First-principles data

* Hf₂Mn₇ (C2/m, #12): DFT-r2SCAN energy above the convex hull 58 meV per atom, cohesive energy 3.99 eV per atom, total density of states (TDOS) at E_F 0.82 per eV per atom, band value of the electronic specific heat coefficient 17.37 mJ/(mol K²), theoretical density 9.06 g cm⁻³, E_form (SOC) -0.072 eV per atom
* VMo3Ga2C2 (P3m1): DFT-r2SCAN energy above the convex hull 42 meV per atom, cohesive energy 5.55 eV per atom, total density of states (TDOS) at E_F 0.53 per eV per atom, band value of the electronic specific heat coefficient 9.92 mJ/(mol K²), theoretical density 8.10 g cm⁻³
* HfAu9 (C2/m): DFT-r2SCAN energy above the convex hull 19 meV per atom, cohesive energy 3.91 eV per atom, total density of states (TDOS) at E_F 0.34 per eV per atom, band value of the electronic specific heat coefficient 7.9 mJ/(mol K²), theoretical density 18.25 g cm⁻³, E_form (SOC) -0.206 eV per atom
* Sr2Zn4Ga (P21/m): DFT-r2SCAN energy above the convex hull 48 meV per atom, cohesive energy 2.04 eV per atom, total density of states (TDOS) at E_F 0.43 per eV per atom, band value of the electronic specific heat coefficient 7.14 mJ/(mol K²), theoretical density 5.37 g cm⁻³
* HfTe (P4/nmm, #129): r²SCAN+rVV10, harmonic band-edge frequency ratio f_upper/f_lower of the first phononic bandgap calculated with r2SCAN (1 if no gap exists) 1, DFT-r2SCAN zero point energy 21.9 meV per atom, S_vib(298 K, r2SCAN) 82.0 J/(mol K)
* In₂Ge₂O₇ (C2/m, #12), temperature: 300: PET-OMat, anharmonic (SCPH), at 300 K, on a structure that the potential relaxed and DFT didn't equilibrium volume at 300 K (SCPH, MLIP) 13.58 A^3/atom, lattice vibrational entropy at T = 300 K (SCPH, ML force field) 234 J/(mol K)
* LaFe₂C₂ (I4/mmm, #139): PBEsol+DMFT electronic specific heat coefficient C_el/T 8.520 mJ/(mol K²)
* epsilon-FeSi (P2₁3, #198): DFT-r2SCAN energy above the convex hull 0.0 meV per atom, cohesive energy 4.94 eV per atom, total density of states (TDOS) at E_F 0.33 per eV per atom, band value of the electronic specific heat coefficient 1.54 mJ/(mol K²), theoretical density 6.35 g cm⁻³ [measured: Sommerfeld coefficient 5.1 mJ/(mol K²) (cubic, linear term below 0.1 K, from defect-induced carriers), density 6.1 g/cm³]